At the r2SCAN level, Cs$_3$Ag$_3$P$_2$ in R$\bar{3}$m shows a unit cell volume (hexagonal axes, 24 atoms) of 765.9 Å³.
At the optB86b-vdW level, YO in P6$_3$/mmc shows a unit cell volume of 55.73 Å³ and a number of atoms in the cell of 4.
At the MACE-MPA-0 (machine-learned potential) level, HgTlInSnI$_4$ in Cm shows a unit cell volume (16 atoms) of 673.2 Å³ and a volume per atom of 42.07 Å³.
At the GFN1-xTB (tight binding) level, Pt$_8$Cd in I4/mmm shows a unit cell volume of 303.8 Å³ and a number of atoms in the cell of 18.
At the r2SCAN+rVV10 level, Na$_{19}$Sm$_{13}$Bi$_8$O$_{40}$ in P1 shows a unit cell volume of 1192 Å³ and a number of formula units Z of 1.
According to SevenNet-0 (machine-learned potential), SrSi$_2$ in P4$_1$32 has a unit cell volume of 282.9 Å³ and a number of atoms in the cell of 12.
According to r2SCAN, MgIr2Al in Pmma has a unit cell volume (8 atoms) of 111.9 Å³.
At the PBEsol level, PbZrO$_3$ in P4mm shows a unit cell volume (Z = 1) of 72.12 Å³.
At the r2SCAN+U+rVV10 level, CsNaMnCl4 in P21/m shows a unit cell volume (14 atoms) of 410.1 Å³.
At the r2SCAN level, Ge5Sn in Imm2 shows a unit cell volume (12 atoms) of 296.8 Å³.
According to PBE, In$_4$AlN$_3$Sb$_2$ in Cm has a unit cell volume (20 atoms) of 418.9 Å³.
At the PBEsol level, Fe4Co2SiGe in P-4m2 shows a unit cell volume (8 atoms) of 86.96 Å³.